Calculated properties

r2SCAN meta-GGA predicts that SnPbGeSi (I212121) has a mean nearest-neighbour (NN) distance of lead for a coordination number of 4 of 2.819 angstrom.